compound  space group  theory  r2SCAN+SOC band gap [eV]  experiment
Ag2 Al1 Bi1 Se4  Pmn2_1  r2SCAN with spin–orbit coupling  0.87  -
CsNi2Se3  P-3m1  r2SCAN with spin–orbit coupling  0.59  -
K1 Li2 P1 Se4  I-42m  r2SCAN with spin–orbit coupling  1.69  -
F6 K3 Na2 Tl1  C2/m  r2SCAN with spin–orbit coupling  3.99  -
N4 Pa2 Ra1  Fd-3m  r2SCAN with spin–orbit coupling  2.31  -
C10H10FNO3S  P-1  r2SCAN with spin–orbit coupling  1.99  -
In2S3  P21/m  r2SCAN with spin–orbit coupling  1.83  In2S3 (I41/amd): band gap = 2.1 eV
Cl8 In1 Pb2 Tl1  P2/m  r2SCAN with spin–orbit coupling  2.51  -
O8 P2 Tl2 Zr1  P-3  r2SCAN with spin–orbit coupling  4.23  -
Cs1 Ge1 K1 S2 Te1  C2/m  r2SCAN with spin–orbit coupling  1.75  -
thallous cobaltinitrite  Fm-3  r2SCAN with spin–orbit coupling  1.66  -
Pd1 Rb2 Te2  Immm  r2SCAN with spin–orbit coupling  0.72  -
Al2 Ca4 O11 Si2  C2  r2SCAN with spin–orbit coupling  5.57  -
C8H7N3  P21/c  r2SCAN with spin–orbit coupling  3.63  -
Ba2 Bi6 O27 Sr1 Ta6  Immm  r2SCAN with spin–orbit coupling  2.22  -
Cl8 Mg2 Na1 Tl1  P2/m  r2SCAN with spin–orbit coupling  2.14  -
Ag1 Cl6 Na1 Pb2  R3  r2SCAN with spin–orbit coupling  2.82  -
ordered CaSe0.5S0.5  R-3m  r2SCAN with spin–orbit coupling  2.45  -
As3 Ca2 Cl1 O12 Pb3  P6_3/m  r2SCAN with spin–orbit coupling  3.58  -
BaSeO3  R3c  r2SCAN with spin–orbit coupling  3.96  -
RhBO3  R-3c  r2SCAN with spin–orbit coupling  1.58  -
C3H4AgN3  Pna21  r2SCAN with spin–orbit coupling  3.92  -
C28H26N4O8  P-1  r2SCAN with spin–orbit coupling  3.07  -
Li1 Nb1 Se3  Cc  r2SCAN with spin–orbit coupling  0.79  -
KHS4  P-1  r2SCAN with spin–orbit coupling  1.41  -
C12H9BrClN3O3  Cc  r2SCAN with spin–orbit coupling  2.55  -
C24H27NO6  P1  r2SCAN with spin–orbit coupling  2.94  -
cubic perovskite sodium niobium oxide  -  r2SCAN with spin–orbit coupling  2.04  optical gap = 3.29 eV (cubic, powder, polymerised gel synthesis, UV-visible absorption)